Calculated properties

formula; symmetry; case; method; remark; result
B4 Br1 Sc3; R-3m; -; r²SCAN; -; "density 4.27 g/cm^3; crystal binding energy relative to isolated atoms 5.71 eV atom⁻¹; density of states at the Fermi level 0.272 per eV per atom"
Bi2 Ge1 Sb2 Te4; P-3m1; -; r2SCAN+D4; -; "density 7.11 g/cm^3; energy above the convex hull of competing phases 37 meV atom⁻¹; density of states at the Fermi level 0.02 per eV per atom"
Hf1 Sn3; C222; -; r²SCAN; -; "density 9.41 g/cm^3; energy above the convex hull of competing phases 62 meV atom⁻¹; crystal binding energy relative to isolated atoms 4.17 eV atom⁻¹; density of states at the Fermi level 0.43 per eV per atom"
amorphous Zr-N (27 at.% N, balance Zr); -; -; r²SCAN; a learned potential made the glass; "density 6.407 g/cm^3; mean coordination number 10.807; mean bond length 2.943 Å; formation energy E_f -0.843 eV atom⁻¹"
C3 Ca1 Nb3; I4132; -; r²SCAN; -; "density 6.08 g/cm^3; energy above the convex hull of competing phases 304 meV atom⁻¹; crystal binding energy relative to isolated atoms 6.60 eV atom⁻¹; density of states at the Fermi level 0.31 per eV per atom"
Mg1 O3 S1; R-3; -; r²SCAN; -; "density 2.94 g/cm^3; energy above the convex hull of competing phases 76 meV atom⁻¹; crystal binding energy relative to isolated atoms 4.66 eV atom⁻¹"
Cr3 Mg16 S19; I4/mmm; -; r²SCAN; -; "density 2.91 g/cm^3; energy above the convex hull of competing phases 8 meV atom⁻¹; crystal binding energy relative to isolated atoms 4.01 eV atom⁻¹; density of states at the Fermi level 0.07 per eV per atom"
amorphous LaAlON (23.3 at.% La, 19.9 at.% Al, 40.9 at.% O and 15.9 at.% N); -; -; r2SCAN+rVV10; a learned potential made the glass; "density 5.175 g/cm^3; elastic modulus (E) 99.033 GPa; mean cationic coordination number ⟨CN⟩ 5.342; mean bond length 2.271 Å; formation energy E_f -2.883 eV atom⁻¹"
Cd3 S2 Te1; Immm; -; r²SCAN; -; "density 6.374 g/cm^3; mean distance to the closest neighbouring atom 2.727 Å; lattice parameter a 3.983 Å; cell length b 5.729 Å; unit-cell parameter c 12.08 Å; mean bond length between the Cd site and its 6 nearest neighbours 2.847 Å"
Cd4ZnS5; P63mc; -; r²SCAN; -; "density 4.64 g/cm^3; energy above the convex hull of competing phases 23 meV atom⁻¹; crystal binding energy relative to isolated atoms 2.86 eV atom⁻¹"
Mo1 Nd1 O4; P21/c; -; HSE; -; "density 6.57 g/cm^3; energy above the convex hull of competing phases 69 meV atom⁻¹"
SnBi; R3m; -; HSE; -; "density 7.21 g/cm^3; energy above the convex hull of competing phases 50 meV atom⁻¹"
P4 Ru3 Y1; P21/m; NSP calculation; r2SCAN+rVV10; -; "density 6.80 g/cm^3; crystal binding energy relative to isolated atoms 5.60 eV atom⁻¹; density of states at the Fermi level 0.343 per eV per atom"
As1 Na1 Se2; Cc; -; r2SCAN+rVV10; -; "density 4.13 g/cm^3; energy above the convex hull of competing phases -34 meV atom⁻¹; crystal binding energy relative to isolated atoms 3.04 eV atom⁻¹"
Au4 Ca1 Pd1; F-43m; -; r²SCAN; -; "density 13.39 g/cm^3; mean distance to the closest neighbouring atom 2.888 Å; lattice parameter a 7.738 Å; mean bond length between the Au site and its 6 nearest neighbours 2.736 Å"
O52 Si27; C2; -; r²SCAN; -; "density 2.64 g/cm^3; energy above the convex hull of competing phases 31 meV atom⁻¹; crystal binding energy relative to isolated atoms 6.39 eV atom⁻¹"